Simulation summary

Formula & Space group & Theory & Result \\
\hline
TiCuSiP & No. 129 & PET-OMAD-S (machine-learned potential) & unit cell volume (Z = 2) 106.2 Å³ \\
Mg$_2$Ga$_2$O$_3$ & No. 164 & DFT (r2SCAN) & unit cell volume 902.4 Å³; number of formula units Z 11; volume per atom 11.72 Å³ \\
BaHfP$_2$ & No. 166 & PET-OMat-S (machine-learned potential) & conventional cell volume (hexagonal axes, 12 atoms) 296.7 Å³ \\
Zr$_3$Ta$_5$V$_{16}$ & No. 215 & DFT (r2SCAN) & conventional cell volume (Z = 1) 371.3 Å³ \\
BiOF & No. 70 & DFT-PBEsol & unit-cell volume 741.1 Å³; number of formula units Z 16 \\
CsRbK$_4$Br$_6$ & No. 12 & DFT-PBEsol & cell volume V (24 atoms) 907.6 Å³ \\
RuPd$_2$Be$_3$ & No. 123 & DFT (r2SCAN) & unit-cell volume 65.76 Å³; number of formula units Z 1 \\
Bi$_2$NbO$_5$ & No. 14 & r2SCAN+rVV10 & unit cell volume 482.9 Å³; number of atoms in the cell 32 \\
Zn$_3$S$_2$Se & No. 156 & DFT-PBEsol & cell volume (6 atoms) 121.6 Å³; volume per atom 20.26 Å³ \\
LaIrSi & No. 129 & DFT-PBE & volume of the conventional unit cell 131.3 Å³; number of atoms in the cell 6 \\
YAlN$_2$ & No. 12 & DFT (r2SCAN) & cell volume V 188.4 Å³; number of atoms in the cell 16 \\
NiCu5Zn6 & Immm & DFT (r2SCAN) & conventional cell volume (Z = 2) 295.0 Å³ \\
Sc$_2$CuGa$_3$ & No. 156 & r2SCAN+SOC & unit-cell volume 103.1 Å³; number of atoms in the cell 6 \\
Zn2SeTe & P-4m2 & DFT-PBE & volume of the conventional unit cell 107.1 Å³; number of formula units Z 1; volume per atom 26.78 Å³ \\
Cu$_2$(OH)$_3$Cl & No. 12 & DFT (r2SCAN) & volume of the conventional unit cell 376.9 Å³; number of atoms in the cell 36 \\
Bi$_2$SnSe$_4$ & No. 160 & DFT (r2SCAN) & unit-cell volume (hexagonal axes) 643.4 Å³; number of formula units Z 3 \\
In$_4$As$_3$Sb & No. 121 & DFT-PBEsol & volume of the conventional unit cell 476.3 Å³; number of formula units Z 2; volume per atom 29.77 Å³ \\
tetragonal RbCrF$_3$ perovskite & - & DFT (r2SCAN) & unit cell volume 305.6 Å³; number of atoms in the cell 20; volume per atom 15.28 Å³ \\
La6InAl3Se14 & P3 & DFT (r2SCAN) & conventional cell volume 643.2 Å³; number of atoms in the cell 24 \\
BaCuInSn$_2$ & No. 44 & GAM & unit cell volume (Z = 2) 287.3 Å³ \\
Bi$_2$TeI & No. 166 & CHGNet 0.3.0+D3(BJ) (machine-learned potential) & unit cell volume (hexagonal axes, Z = 6) 859.4 Å³ \\
Mg2Zn3CdO6 & Cm & SevenNet-0 (machine-learned potential) & unit-cell volume 313.3 Å³; number of formula units Z 2 \\
Cs2CdPH & P21/m & DFT (r2SCAN) & unit cell volume 333.0 Å³; number of formula units Z 2 \\
NiCuSn & I4/mmm & DFT (LDA) & cell volume V (12 atoms) 167.0 Å³ \\